Within r2SCAN, K₂OsO₂Cl₄ (I4/mmm) is found to have a density ρ of 3.44 g/cm³. In the lab, it shows a density of 3.4 g/cm³ (tetragonal, single crystal).
LaCu₃AlTc₃O₁₂ (P2₁/m) was studied in r2SCAN+U, where its density ρ equals 6.69 g/cm³ and its energy above the lowest-energy combination of other phases equals 11 meV/atom.
Within r2SCAN+rVV10, amorphous La71Hf20Al9 oxide (remark: a learned potential made the glass) is found to have a density ρ of 6.472 g/cm³, a Young's modulus of elasticity of 86.262 GPa, an average cation coordination of 6.177, an avg. bond length of 2.358 Å and a ΔE_form of -3.677 eV/atom.
amorphous germanium-sulfur (35 at.% Ge and 65 at.% S) was studied in a learned potential, where its density ρ equals 2.664 g/cm³, its atomic density (N) equals 34.685 atoms/nm³ and its average coordination number equals 2.686.
PtZrIrS₅ (P3m1) was studied in r2SCAN+rVV10, where its density ρ equals 6.55 g/cm³, its energy above the lowest-energy combination of other phases equals 130 meV/atom, its E_coh equals 5.26 eV/atom and its Fermi-level density of states equals 0.27 per eV per atom.
amorphous Al58Zr42 oxynitride with 47% N was studied in r2SCAN+rVV10 (remark: a learned potential made the glass), where its density ρ equals 4.34 g/cm³.
a-Si₁₉.₉Al₇.₁Y₆.₈Zr₃.₈O₅₁.₂N₁₁.₂ was studied in r2SCAN+rVV10 (remark: a learned potential made the glass), where its density ρ equals 3.384 g/cm³, its Young's modulus of elasticity equals 104 GPa, its average cation coordination equals 4.71, its avg. bond length equals 1.912 Å and its ΔE_form equals -2.85 eV/atom.
Within r2SCAN+rVV10, amorphous Ti/Al-doped SiO₂ (7 cation % Ti and 5 cation % Al) (remark: a learned potential made the glass) is found to have a density ρ of 2.32 g/cm³.
Fe₃NiB metallic glass was studied in r2SCAN (remark: a learned potential made the glass), where its density ρ equals 7.57 g/cm³.
Within r2SCAN+rVV10, amorphous germanium-arsenic-selenium (50 at.% Ge, 16 at.% As and 34 at.% Se) (remark: a learned potential made the glass) is found to have a density ρ of 4.889 g/cm³, a Young's modulus of elasticity of 39.090 GPa, an average coordination number of 3.163, an avg. bond length of 2.477 Å and a ΔE_form of -0.031 eV/atom.
a-Si₂₁Y₉.₃Al₇.₃Ba₂.₈O₄₀N₁₉.₇ was studied in r2SCAN+rVV10 (remark: a learned potential made the glass), where its density ρ equals 3.680 g/cm³, its Young's modulus of elasticity equals 116.408 GPa, its average cation coordination equals 4.888, its avg. bond length equals 2.055 Å and its ΔE_form equals -2.591 eV/atom.
Within r2SCAN, Al₃O (P6₃22) is found to have a density ρ of 3.056 g/cm³, a mean nearest-neighbor separation of 2.103 Å, a unit-cell edge length a of 5.154 Å, a c-axis lattice parameter of 4.579 Å and an average Al-site bond length (2 nearest neighbors) of 2.103 Å.
RbIF (I4/mmm) was studied in HSE06, where its density ρ equals 4.093 g/cm³, its mean nearest-neighbor separation equals 2.667 Å, its unit-cell edge length a equals 4.227 Å, its c-axis lattice parameter equals 21.01 Å and its average I-site bond length (2 nearest neighbors) equals 2.673 Å.
Within r2SCAN, SrZn₂O₃ (Pnma) is found to have a density ρ of 5.34 g/cm³, an energy above the lowest-energy combination of other phases of 79 meV/atom and an E_coh of 4.23 eV/atom.
Al₂GeSb₂ (Imm2) was studied in r2SCAN+rVV10, where its density ρ equals 4.41 g/cm³, its energy above the lowest-energy combination of other phases equals 49 meV/atom and its E_coh equals 3.57 eV/atom.
Within r2SCAN, Ti3Be7Si2 (Cm) is found to have a density ρ of 3.40 g/cm³, an E_coh of 4.53 eV/atom and a Fermi-level density of states of 0.204 per eV per atom.
Within r2SCAN, Pb6Ge3Si5 (R3m) is found to have a density ρ of 6.553 g/cm³, a mean nearest-neighbor separation of 2.584 Å, a unit-cell edge length a of 4.290 Å, a c-axis lattice parameter of 76.38 Å and an average Pb-site bond length (4 nearest neighbors) of 2.792 Å.
TiTa4W3 (Pmmm) was studied in PBEsol, where its density ρ equals 16.52 g/cm³, its energy above the lowest-energy combination of other phases equals 18 meV/atom and its Fermi-level density of states equals 0.89 per eV per atom.
MgInGa₄Se₈ (F4̄3m) was studied in r2SCAN, where its density ρ equals 5.287 g/cm³, its mean nearest-neighbor separation equals 2.586 Å, its unit-cell edge length a equals 10.97 Å and its average Se-site bond length (4 nearest neighbors) equals 2.617 Å.
Hf₂ZnNi₃Al₂ (P3m1) was studied in r2SCAN, where its density ρ equals 9.255 g/cm³, its mean nearest-neighbor separation equals 2.497 Å, its unit-cell edge length a equals 4.125 Å, its c-axis lattice parameter equals 7.943 Å and its average Zn-site bond length (11 nearest neighbors) equals 2.678 Å.
W3Zn5Al10 (P321) was studied in r2SCAN+rVV10, where its density ρ equals 7.09 g/cm³, its energy above the lowest-energy combination of other phases equals 102 meV/atom, its E_coh equals 3.98 eV/atom and its Fermi-level density of states equals 0.38 per eV per atom.
Within r2SCAN+rVV10, a-Si₃₄.₅Y₆.₁O₂₂N₃₇.₄ (remark: a learned potential made the glass) is found to have a density ρ of 3.253 g/cm³, a Young's modulus of elasticity of 171.013 GPa, an average cation coordination of 4.325, an avg. bond length of 1.852 Å and a ΔE_form of -1.855 eV/atom.
lead metagermanate (R3̄) was studied in r2SCAN, where its density ρ equals 6.35 g/cm³, its energy above the lowest-energy combination of other phases equals -20 meV/atom and its E_coh equals 4.69 eV/atom. Experimentally, PbGeO3 (phase not stated) has a density of 6.54 g/cm³ (single crystal).
ScAl14N15 (Cmc21) was studied in r2SCAN, where its density ρ equals 3.30 g/cm³, its energy above the lowest-energy combination of other phases equals 30 meV/atom and its E_coh equals 5.84 eV/atom.